* Li2MnFeO4 in P2/m, no. 10: r²SCAN+U mass density 4.28 g/cm3, energy above the convex hull of competing phases 45 meV atom⁻¹
* Sr3Pb2O7 in Cmc2_1, no. 36: r²SCAN mass density 6.99 g/cm3, energy above the convex hull of competing phases 18 meV atom⁻¹, cohesion energy 4.69 eV atom⁻¹
* ZrNbI5 in P-1, no. 2: r²SCAN+D4 mass density 5.62 g/cm3, energy above the convex hull of competing phases 14 meV atom⁻¹
* BaNbN2 in P4/nmm: r²SCAN mass density 6.25 g/cm3, energy above the convex hull of competing phases 128 meV atom⁻¹, cohesion energy 5.66 eV atom⁻¹, density of states at the Fermi energy 0.51 per eV per atom
* ilmenite-type NaMgCl3: GGA-PBEsol mass density 2.25 g/cm3
* MgSnP in P4/nmm, no. 129: r²SCAN mass density 4.257 g/cm3, ⟨dNN⟩ 2.542 angstrom, lattice parameter along the a axis 3.916 angstrom, lattice constant c 8.853 angstrom, mean distance between the magnesium site and the 6 closest atoms 2.901 angstrom
* SrRh2As2 in I4/mmm: r²SCAN mass density 7.39 g/cm3, energy above the convex hull of competing phases -25 meV atom⁻¹, cohesion energy 4.57 eV atom⁻¹, density of states at the Fermi energy 0.63 per eV per atom
* CsPdP in P4/nmm, no. 129: GGA-PBE mass density 4.14 g/cm3, cohesion energy 3.08 eV atom⁻¹, density of states at the Fermi energy 0.73 per eV per atom
* CsCa(OH)3 in P1, no. 1: r²SCAN+rVV10 mass density 3.55 g/cm3, energy above the convex hull of competing phases 13 meV atom⁻¹, cohesion energy 4.14 eV atom⁻¹
* P4S10 in R3, no. 146: r²SCAN+D4 mass density 1.75 g/cm3, energy above the convex hull of competing phases 28 meV atom⁻¹; vs expt.: P4S10 (P4S10, P-1): density 2.09 g/cm³
* MgCNi3 in Pm-3m, no. 221, -3.6% equibiaxial strain in (001): GGA-PBEsol mass density 6.897 g/cm3, ⟨dNN⟩ 1.992 angstrom, minimum first-shell distance around Mg 2.571 angstrom, maximum distance from Mg to its first-shell neighbors 2.654 angstrom, out-of-plane strain normal to (001) 2.530 %
* NaCr4VS8 in Cm, no. 8: r²SCAN mass density 3.53 g/cm3, cohesion energy 4.22 eV atom⁻¹
* CaMgNi in P-62m, no. 189: r²SCAN mass density 3.26 g/cm3, energy above the convex hull of competing phases 77 meV atom⁻¹, cohesion energy 2.87 eV atom⁻¹, density of states at the Fermi energy 0.42 per eV per atom
* NaBO2 in Cmc21: r²SCAN+rVV10 mass density 2.19 g/cm3, energy above the convex hull of competing phases 57 meV atom⁻¹, cohesion energy 5.69 eV atom⁻¹; vs expt.: NaBO2 (hexagonal, R-3c): density 2.46 g/cm³ (293 K)
* Li5Hg2As3Se12 in Pc, no. 7: r²SCAN mass density 4.78 g/cm3, energy above the convex hull of competing phases 41 meV atom⁻¹, cohesion energy 2.72 eV atom⁻¹
* PdCd4 in Im-3m: r²SCAN mass density 7.69 g/cm3, cohesion energy 1.86 eV atom⁻¹, density of states at the Fermi energy 0.26 per eV per atom